Computed values

Within PBE+D3(BJ), S (P3_121) is found to have a volume of the unit cell (3 atoms) of 69.45 Å³ and a volume per atom of 23.15 Å³. Cu3BS4 (I-42m) was studied in HSE06, where its volume of the unit cell (16 atoms) equals 253.9 Å³. the La-Ag-Zn compound La2Ag6Zn (P-3m1) was studied in r²SCAN, where its volume of the unit cell (9 atoms) equals 195.4 Å³ and its volume per atom equals 21.71 Å³. Within HSE06, Sr2Ag2SeSF2 (P4mm) is found to have a volume of the unit cell of 157.4 Å³ and a number of formula units Z of 1. the niobium sulfide Nb2S5 (C2/m) was studied in r²SCAN (remark: doubtful: it relaxed to a cell whose proportions differ from the given one's by over 8%), where its volume of the unit cell (14 atoms) equals 403.1 Å³. Within rev-vdW-DF2, Ti3MoS2Se6 (P3m1) is found to have a volume of the unit cell (Z = 1) of 249.6 Å³. Within r2SCAN+rVV10, As2TeS2 (R-3m) is found to have a volume of the unit cell (hexagonal axes) of 342.9 Å³ and a number of formula units Z of 3. Ba4NI2Cl3 (C2) was studied in r²SCAN, where its volume of the unit cell equals 760.2 Å³ and its number of formula units Z equals 2.